1. NiPt₃ (R3̄m, #166), (112̄0) face, t_film = 5.4 Å: PBEsol+DMFT Sommerfeld constant 24.304 mJ/(mol K²)
2. Ti₂HfN₂ (Immm, #71): PBEsol+DMFT Sommerfeld constant 5.745 mJ/(mol K²)
3. Ga₃Rh₄Ge (P4/mmm, #123): PBEsol+DMFT Sommerfeld constant 7.528 mJ/(mol K²)
4. GaZnNb (P4/nmm, #129), (1 0 0) face, t_film = 3.7 Å: PBEsol+DMFT Sommerfeld constant 7.212 mJ/(mol K²)
5. WVB₄ (Pmmm, #47), uniaxially strained by -2% along [100]: PBEsol+DMFT Sommerfeld constant 8.130 mJ/(mol K²)
6. Nb₂Ti₂CN₃ (P4/mmm, #123), (1 1 0) face, t_film = 4.3 Å: PBEsol+DMFT Sommerfeld constant 13.968 mJ/(mol K²)
7. Al₄Cr₂Zr (I4/mmm, #139), (1 0 1) face, t_film = 3.9 Å: PBEsol+DMFT Sommerfeld constant 7.686 mJ/(mol K²)
8. Ir₂Nb₂Sr (I4/mmm, #139): PBEsol+DMFT Sommerfeld constant 7.485 mJ/(mol K²)